titanium vanadium zinc carbide (TiV₃Zn₂C₂) [P3m1, no. 156] / DFT (r2SCAN) / unit-cell volume 98.40 Å³ / number of atoms in the cell 8
lutetium aluminum oxide (Lu₃AlO₆) [R3̄, no. 148] / SevenNet-l3i5 (machine-learned potential) / unit-cell volume (hexagonal axes, 60 atoms) 748.7 Å³